DFT results

crystal	symmetry	functional	result
Ca5Zn2Al	I4/mcm	DFT-r2SCAN	modulus of rigidity (G) 15.8 GPa; E-modulus 40.6 GPa; Poisson ratio 0.28; crystallographic density D_x 2.49 g/cc; inverse volume compressibility 30.9 GPa; A^U 1.3
Nb5Al2C3	R-3m	DFT-r2SCAN	modulus of rigidity (G) 135 GPa; E-modulus 330 GPa
DyCoGa	Pnma	DFT-r2SCAN	modulus of rigidity (G) 47 GPa; E-modulus 119 GPa
V5Pt4Ga	P4/mmm	DFT-r2SCAN	modulus of rigidity (G) 121 GPa; E-modulus 301 GPa; Poisson ratio 0.24; crystallographic density D_x 12.9 g/cc; inverse volume compressibility 197 GPa; A^U 1.1
Co2ScSbO6	R3	r²SCAN+U	modulus of rigidity (G) 83.7 GPa; E-modulus 219 GPa; Poisson ratio 0.31; crystallographic density D_x 5.68 g/cc; inverse volume compressibility 187 GPa; A^U 0.05
Nb2V3P2	C2/m	DFT-r2SCAN	modulus of rigidity (G) 95.9 GPa; E-modulus 250 GPa; Poisson ratio 0.31; crystallographic density D_x 6.74 g/cc; inverse volume compressibility 214 GPa; A^U 0.70
Zn4Te3Se	Pmn21	DFT-r2SCAN	modulus of rigidity (G) 26 GPa; E-modulus 67 GPa
Ag8In	I4/mmm	DFT-r2SCAN	modulus of rigidity (G) 27.6 GPa; E-modulus 75.8 GPa; Poisson ratio 0.37; crystallographic density D_x 10.2 g/cc; inverse volume compressibility 98.9 GPa; A^U 1.6